DFT results

triclinic AgGeF6 [P-1] was studied in r²SCAN, where its log moment slope with log volume equals -0.03 and its hydrostatic bulk modulus equals 27.4 GPa.
Within r²SCAN+U, orthorhombic VCaTlF6 [Imma] is found to have a sizes of spin moments (with spin-orbit coupling, V) of 1.52 μB and a net spin moment (with spin-orbit coupling) of 2.00 μB per formula unit.
monoclinic Au3AgCu [C2/m] was studied in r²SCAN, where its energy of formation equals -0.01 eV per atom.
Within r²SCAN, hexagonal Sn4Pd6Ba [P-6m2] is found to have a unscreened plasma energy of free electrons of 3.69 eV, a least unscreened plasma energy over polarisations of 3.04 eV, a lowest plasmon of 12.31 eV, a plasmonic quality −ε1/ε2 at 633 nm of 0.19, a sunlight absorbed by an opaque piece of 39 % and a daylight through a 10 nm film of 32 %.
Within HSE, a neutral boron interstitial in rhombohedral Pd2V2C [R-3m] (35 atoms per supercell, pure elements as reference) (remark: doubtful: it includes the strain energy of another functional's geometry) is found to have a defect formation energy of -0.52 eV.
Within r²SCAN, monoclinic Nb9Ta2 [C2/m] ([001] axis strained uniaxially by +1.5%) is found to have a longest distance from Nb to its first shell of neighbours of 2.925 Å and a mean transverse strain of -0.617 %.
Within r²SCAN, YSc2ZrN4 [P2/m] is found to have an electrons per atom (filled shells, N 2p) of 4.2 and a band centre from the Fermi level (filled shells, N 2p) of -4.03 eV.
Within EAM (force field), tetragonal Ni3Pt4Co [I4/mmm] is found to have an elastic constant C44 of 89.07 GPa, a Poisson's ratio (Hill average) of 0.377, a longitudinal speed of sound in a polycrystal of 4.227 km/s, a transverse speed of sound in a polycrystal of 1.879 km/s and an elastic Debye temperature of 270.8 K.
orthorhombic Mo12Ge3Si [Pmmm] was studied in r²SCAN, where its interband ε2 (3 eV) equals 24 and its interband ε2 (5 eV) equals 11.
Al on Si's site in 8H-SiC [P63mc] (site 2b at 1/3 2/3 0.75, in the growth that favours it most) was studied in r²SCAN with HSE06 band edges (remark: further charges may be stable), where its formation energy with Fermi level in mid gap equals 0.85 eV.
Within HSE06 + SOC, conduction-band electrons in tetragonal Cu2Ba2TeSF2 [P4mm] is found to have a highest power factor over relaxation time (with a coefficient of at least 100 microvolt per K, 300 K) of 3.4 ×10¹⁰ W/(m K² s) and a highest power factor over relaxation time (with a coefficient of at least 100 microvolt per K, 600 K) of 11 ×10¹⁰ W/(m K² s).
half-Heusler PtHoSb was studied in r²SCAN + SOC (remark: The undoped crystal's own electrons and holes change the coefficient by 10 μV/K or more up to 10¹⁹ per cm³ at 600 K and up to 10¹⁹ at 900 K, and the second set's often at heavier doping and lower temperature too. Those values hang on the gap, and on giving electrons and holes the same relaxation time. In the DFT code and without spin-orbit coupling, HSE06 gives these bands a gap of 0.74 eV), where its undoped Seebeck coefficient with scattering by density of states (300 K) equals -241 μV/K, its undoped Seebeck coefficient with scattering by density of states (600 K) equals -136 μV/K and its undoped Seebeck coefficient with scattering by density of states (900 K) equals -97 μV/K.
triclinic Cu2CoMn3P6O24 [P1] was studied in r²SCAN+U, where its magnetisation equals 0.056 T.
The (130) surface plane of orthorhombic Ca2BiO6As [Cmc21] (CaO-terminated, with O beneath) was studied in r²SCAN, where its filled surface states above valence top equals 0.36 eV, its empty surface states below conduction bottom equals 0.12 eV and its tensile surface stress averaged over directions equals -0.2 N/m.
tetragonal Au2SrSi2 [I4/mmm] was studied in PET-OMat-S (machine-learned potential), where its energy of formation equals -0.50 eV per atom.
tetragonal Sn2V [I4/mcm] was studied in r²SCAN, where its mean Bader basin volume (V) equals 13.0 Å³ and its mean Bader basin volume (Sn) equals 24.9 Å³.
Within r²SCAN, rhombohedral ZnSBr2 [R3m] is found to have a volume of 32.3 Å³ per atom.
stannite-type HgCu2GeTe4 (fixed Cu2HgSnTe4 cell) was studied in PET-OMAD-S (machine-learned potential), where its lowest optical phonon at the zone centre (negative if imaginary) equals 36.64 cm⁻¹.
Within r²SCAN, monoclinic Au2Pd5La4 [P2/m] is found to have a shear modulus of 25.2 GPa, a Young's modulus of 69.2 GPa, a Poisson ratio of 0.37, a density of 9.60 g/cm³, a hydrostatic bulk modulus of 88.8 GPa and a universal anisotropy index of 0.22.
Li2MoS4 [I-42m] was studied in LDA, where its calculated band gap equals 1.14 eV.
Within r²SCAN, monoclinic GaPt4Si3 [Pm] is found to have a mean interband ε2 from 800 to 2500 nm of 8.6.
Nb [P63/mmc] was studied in r²SCAN, where its bulk modulus equals 175 GPa. Experiment gives Nb (bcc, Im-3m) a bulk modulus of 168 GPa (293 K, adiabatic).
Within r²SCAN, monoclinic Pt4PdMo [C2/m] is found to have a plasma frequency of 4.44 eV, a rms Fermi velocity of 3.30 ×10⁵ m/s, a resistivity times mean free path of 9.12 ×10⁻¹⁶ Ω m², a lowest plasma frequency of 3.86 eV, a highest plasma frequency of 5.34 eV and a resistivity times mean free path along best axis of 6.82 ×10⁻¹⁶ Ω m².
orthorhombic GaPd2Sr2 [Immm] was studied in r²SCAN, where its elastic constant (C44) equals 18.4 GPa, its elastic constant (C55) equals 18.9 GPa and its elastic constant (C66) equals 34.7 GPa.
rhombohedral InScN2 [R-3m] (pressurized to 10 GPa) was studied in GGA-PBEsol, where its calculated band gap equals 1.84 eV.
Within r²SCAN shifted to the HSE06 gap, BaH2SiP4O14 [P-1] is found to have a refractive index at long wavelengths of 1.60, an electronic permittivity of 2.56, a refractive index at 589 nm of 1.61, a birefringence at long wavelengths of 0.039, a birefringence at 589 nm of 0.041 and a Abbe number of 88.
trigonal CuFeSb2 [P-3m1] was studied in r²SCAN (remark: metallic, and in good metals electrons carry most of the heat), where its bulk over shear modulus equals 2.40, its longitudinal sound speed equals 4.06 km/s, its transverse sound speed equals 2.10 km/s, its mean sound speed equals 2.35 km/s, its Debye temperature equals 261 K and its minimum lattice thermal conductivity equals 0.64 W/(m K).
A (001)-cut slab of SnTaTi (~7 Å thick, outermost Sn replaced by Pb) was studied in vdW-DF2, where its work function equals 4.16 eV.
Within PBE0, the magnesium-strontium pair (Mg_Hf–Sr_Hf) in orthorhombic HfO2 [Pca21] (remark: the host may rearrange around Mg_Hf–Sr_Hf(0); the host may rearrange around Mg_Hf(0)) is found to have a binding energy (positive if they attract) (Mg_Hf(0) + Sr_Hf(0) → Mg_Hf–Sr_Hf(0)) of 1.87 eV.
Within r²SCAN, La3Ni7Pd2 [R-3m] is found to have a nearest neighbours (Ni–Ni) of 2.53 Å, a nearest neighbours (Ni–Pd) of 2.61 Å, a nearest neighbours (La–Ni) of 2.88 Å and a nearest neighbours (La–Pd) of 2.94 Å.
Within r²SCAN, tetragonal Pr4O8AsBr [P42/m] is found to have an energy of formation of -3.09 eV per atom.
Within HSE, monoclinic RuFeTe4 [P2/m] is found to have an electronic permittivity of 14.9, a refractive index of 3.86, a birefringence of 0.583, a reflectance below the gap of 0.346 and an electronic polarisability of 26.2 Å³ per formula unit.